Calculations on PbGe5C2 (space group P3m1) with GFN1-xTB (tight binding) yield a unit cell volume of 168.3 Å³ and a number of atoms in the cell of 8.
With r2SCAN, we obtain for Mg2Si (space group P-62m) a cell volume V of 174.2 Å³ and a number of atoms in the cell of 9.
Calculations on Ag3BiS3 (space group P-1) with r2SCAN+D4 yield a unit cell volume of 304.6 Å³ and a number of formula units Z of 2.
Calculations on hcp Co (space group P63/mmc) with LDA yield a unit cell volume (2 atoms) of 20.27 Å³.
Calculations on Zr3Ni3InSb2 (space group Imm2) with r2SCAN yield a unit cell volume (18 atoms) of 342.0 Å³ and a volume per atom of 19.00 Å³.
With PBEsol, we obtain for Mg2Au10AlGa (space group P-4m2) a unit cell volume of 249.8 Å³ and a number of formula units Z of 1.
Calculations on SrAgBi (space group P6_3/mmc) with optB88-vdW yield a unit cell volume of 182.1 Å³ and a number of formula units Z of 2.
With PET-OMAD-S (machine-learned potential), we obtain for GeSi5 (space group P3m1) a volume of the unit cell (Z = 2) of 245.0 Å³.